DFT results

Cu$_3$AsS$_4$ in No. 215, +2% biaxial strain in the (111) plane by PET-MAD-S 1.6 (machine-learned potential) -> lowest optical phonon at the zone centre (negative if imaginary) 82.73 cm⁻¹
Co$_5$Ni$_2$(001) in No. 12, Co termination above Ni, Co, Co and Co by r²SCAN -> moment within spheres of topmost atoms (Co) 2.16 μB, moment within spheres of topmost atoms (Ni) 0.77 μB
Tb2Ir2Cu in Immm by r²SCAN -> bulk modulus 133 GPa
Cs$_2$K$_2$H$_3$Br in No. 47 by r²SCAN+D4 -> formation energy -0.7 eV per atom
YAlCO in No. 186 by r²SCAN -> density 4.46 g/cm³, energy above competing phases 23 meV/atom, cohesive energy 6.38 eV/atom
Ca$_3$Zn$_4$Ga$_4$ in No. 71 by r²SCAN -> nearest neighbours (Zn–Ga) 2.48 Å, nearest neighbours (Ca–Ga) 3.14 Å
Y$_2$Zr$_3$Ga$_4$ in No. 14 by r²SCAN -> electrons per atom (filled shells, Ga 4p) 2.5, band centre from the Fermi level (filled shells, Ga 4p) -1.75 eV
TaNbCSn in No. 164 by PBEsol+SOC -> density of states within about 0.2 eV of the Fermi level 0.418 states/eV per atom
Ba$_2$PaN$_3$ in No. 12 by r²SCAN -> mean Bader charge (Ba) 1.34 e, mean Bader charge (Pa) 2.48 e, mean Bader charge (N) -1.72 e
ZrCu$_2$P$_2$ in No. 164 by r²SCAN -> resistivity at 300 K 22 μΩ cm
PaOs3B in Pm-3m by r²SCAN -> formation energy -0.4 eV per atom
SrPdAgGa$_2$ in No. 119 by r²SCAN -> formation energy -0.5 eV per atom
ABW-type CsAlSiO$_4$ by r²SCAN -> bulk over shear modulus 1.78, longitudinal sound speed 4.99 km/s, transverse sound speed 2.82 km/s, mean sound speed 3.14 km/s, Debye temperature 368 K, minimum lattice thermal conductivity 0.92 W/(m K)
LiCe$_4$OS$_6$ in No. 186 by HSE06 -> calculated band gap 0.1 eV
CsCeCuS$_3$ in No. 63, at 300 K by r²SCAN+rVV10 -> median speed (heat carriers along the worst direction) 1.3 km/s, median lifetime (heat carriers along the worst direction) 16 ps
Ba$_2$Pt$_2$Al(11$\bar{2}$0) in No. 166, 6.5 Å film by r²SCAN -> surface energy 0.6 J/m²